Calculated properties

Ca<sub>5</sub>Se<sub>4</sub>Te in Immm / GGA-PBEsol / unit cell volume (20 atoms) 528.9 Å³
Ni7Zn2Te in P4/nmm / GGA-PBE / unit cell volume (20 atoms) 275.6 Å³ / volume per atom 13.78 Å³
Cd<sub>3</sub>Sc<sub>3</sub>As<sub>3</sub>SeS<sub>2</sub> in Cm / r²SCAN / unit cell volume 657.8 Å³ / number of atoms in the cell 24 / volume per atom 27.41 Å³
lanthanum oxide bromide (LaOBr) in P4/nmm / rev-vdW-DF2 / unit cell volume 127.1 Å³ / number of formula units Z 2
Ag<sub>2</sub>ZnIn<sub>2</sub>S<sub>5</sub> in C222<sub>1</sub> / r2SCAN+rVV10 / unit cell volume 926.4 Å³ / number of atoms in the cell 40
Nb<sub>2</sub>TiGe<sub>2</sub> in P4/mbm / SevenNet-0 (machine-learned potential) / unit cell volume 170.7 Å³ / number of formula units Z 2
yuanjiangite (AuSn) / LAK / unit cell volume (Z = 2) 99.86 Å³
Nb2NdO6F in Imma, #74 / r²SCAN / unit cell volume (Z = 4) 572.4 Å³